Computed values

GGA-PBE run on TaSi₃Ge₄ (space group Amm2) finished: volume of the conventional unit cell (16 atoms) = 371.4 Å³, volume per atom = 23.21 Å³
GGA-PBEsol run on Rh6ZnAgGa4 (space group I4/mmm) finished: conventional cell volume = 328.1 Å³, number of formula units Z = 2
r2SCAN+D3(BJ) run on Sc2AsPS8 (space group P1) finished: conventional cell volume (12 atoms) = 267.2 Å³
rVV10 run on HfVI6 (space group C2/m) finished: volume of the unit cell = 591.5 Å³, number of formula units Z = 2
GGA-PBE run on BaPr₃O₄N (space group Cmc2₁) finished: unit cell volume (36 atoms) = 659.2 Å³
r²SCAN run on Sr₃OI₃Cl (space group P-1) finished: unit cell volume = 542.4 Å³, number of atoms in the cell = 16
HSE run on KNaTe (space group Pnma) finished: unit-cell volume = 407.9 Å³, number of atoms in the cell = 12, volume per atom = 33.99 Å³
r²SCAN run on Hg6SeS2Te3 (space group P31m) finished: volume of the conventional unit cell (Z = 1) = 375.4 Å³, volume per atom = 31.28 Å³
r²SCAN run on Na9Fe3S8 (space group Cm) finished: unit-cell volume (40 atoms) = 900.8 Å³, volume per atom = 22.52 Å³
r²SCAN run on K₂PbNpO₆ (space group Fm-3m) finished: cell volume V = 602.0 Å³, number of formula units Z = 4
PET-OMat-S (machine-learned potential) run on Mg₆TeSe₅ (space group C2/m) finished: unit cell volume = 525.1 Å³, number of formula units Z = 2
GGA-PBEsol run on K₂TlSbTe₃ (space group P2₁3) finished: cell volume V (28 atoms) = 1009 Å³
optB88-vdW run on tetragonal CsAuBr3 perovskite (space group I4/mmm) finished: unit cell volume (20 atoms) = 683.0 Å³
HSE run on BaSrSnS₄ (space group P2₁/m) finished: unit cell volume = 404.0 Å³, number of formula units Z = 2, volume per atom = 28.86 Å³
r2SCAN+rVV10 run on CuScS₂ (space group P3m1) finished: conventional cell volume (4 atoms) = 71.56 Å³, volume per atom = 17.89 Å³
r²SCAN run on CuInF₆ (space group R-3) finished: conventional cell volume (hexagonal axes) = 299.0 Å³, number of atoms in the cell = 24
r²SCAN run on La2MnGe4 (space group Amm2) finished: unit-cell volume = 321.0 Å³, number of formula units Z = 2, volume per atom = 22.93 Å³
HSEsol run on Cu₂HgHfTe₄ (space group Pma2) finished: unit cell volume (16 atoms) = 461.9 Å³
GGA-PBEsol run on Ir₂Zn₃ (space group R-3m) finished: unit cell volume (hexagonal axes) = 203.1 Å³, number of formula units Z = 3, volume per atom = 13.54 Å³
r²SCAN run on Cu₁₈BeO (space group R3m) finished: volume of the unit cell (hexagonal axes) = 688.8 Å³, number of formula units Z = 3
r2SCAN+rVV10 run on Bi2ZnZrO6 (space group Pc) finished: unit-cell volume = 274.2 Å³, number of atoms in the cell = 20
r²SCAN run on PtB8O6 (space group P-3) finished: cell volume (15 atoms) = 175.7 Å³
GGA-PBEsol run on Y₂TeS (space group R3m) finished: cell volume (hexagonal axes) = 287.5 Å³, number of atoms in the cell = 12
MEAM (force field) run on Co2Pd (space group P-3m1) finished: unit cell volume (3 atoms) = 37.37 Å³, volume per atom = 12.46 Å³